MACE-MPA-0 (machine-learned potential) gives CoAgAl$_{2}$ (P3m1) a unit cell volume (Z = 3) of 178.6 Å³.
PBEsol gives hcp scandium a unit cell volume (2 atoms) of 47.27 Å³ and a volume per atom of 23.64 Å³.
r2SCAN gives ThAm$_{2}$O$_{6}$ (P$\bar{3}$m1) a unit cell volume (Z = 1) of 122.3 Å³.
MACE-MPA-0 (machine-learned potential) predicts that MgAl$_{7}$ (P$\bar{6}$m2) has a unit cell volume (Z = 1) of 137.4 Å³ and a volume per atom of 17.18 Å³.
PET-OMat-S (machine-learned potential) predicts that Ti$_{3}$NbAl$_{2}$C$_{2}$ (P3m1) has a unit cell volume (Z = 1) of 113.6 Å³ and a volume per atom of 14.20 Å³.
r2SCAN predicts that Cd$_{4}$SnS$_{5}$ (I4/mmm) has a unit cell volume (Z = 2) of 421.6 Å³ and a volume per atom of 21.08 Å³.
r2SCAN+U+rVV10 predicts that CaCuO2 (Cmcm) has a unit cell volume of 197.3 Å³ and a number of atoms in the cell of 16.
r2SCAN+rVV10 gives YBiO2I2 (P4mm) a unit cell volume of 144.2 Å³ and a number of formula units Z of 1.
PBEsol gives Mg$_{2}$AgAuSb$_{2}$ (P$\bar{4}$m2) a unit cell volume (Z = 1) of 134.9 Å³.
LDA gives Sc3Ir3Co3Al2In (Imm2) a unit cell volume of 338.2 Å³ and a number of formula units Z of 2.
PET-OMat-S (machine-learned potential) gives In$_{2}$AsB$_{2}$P$_{5}$ (I$\bar{4}$m2) (remark: doubtful: it relaxed to a cell whose proportions differ from the given one's by over 8%) a unit cell volume of 375.5 Å³, a number of atoms in the cell of 20 and a volume per atom of 18.78 Å³.
r2SCAN gives SRO214 (Fmmm) a unit cell volume (Z = 4) of 381.4 Å³.
PBEsol gives WCoGe$_{2}$Si$_{2}$ (P4/mmm) a unit cell volume (6 atoms) of 80.28 Å³.
PBE predicts that CuAu-ordered AlGaN$_{2}$ has a unit cell volume of 44.78 Å³ and a number of formula units Z of 1.
MACE-MPA-0 (machine-learned potential) gives Ba$_{2}$ZrRuO$_{6}$ (Fm$\bar{3}$m) a unit cell volume (40 atoms) of 571.9 Å³.
PBEsol gives HfNiPdSn (F$\bar{4}$3m) a unit cell volume (16 atoms) of 259.5 Å³ and a volume per atom of 16.22 Å³.